Simulation summary

## rhombohedral Pb4HgSSe4 [R3m, #160]
TASK results
direction-averaged hole mass mh (harmonic mean): 0.302 mₑ

## half-Heusler ThRhSb
r2SCAN+rVV10 results
square root of the per-axis mean-square displacement (MSD) of Th at 298 K: 0.069 Å
square root of the per-axis mean-square displacement (MSD) of Rh at 298 K: 0.091 Å
square root of the per-axis mean-square displacement (MSD) of Sb at 298 K: 0.074 Å

## PtAg3 [P-6m2]
r²SCAN results
absorption cross section per particle volume (C_abs/V) for a small sphere immersed in water, 400 to 700 nm: 29 μm²/μm³
absorption cross section per particle volume (C_abs/V) for a small sphere immersed in water, 700 to 1350 nm: 2.5 μm²/μm³

## cubic Sc3Ni6Ge2 (scandium nickel germanide) [Im-3m, #229]
r²SCAN results
elastic tensor component C11: 207 GPa
elastic tensor component C12: 104 GPa
elastic tensor component C44: 96.7 GPa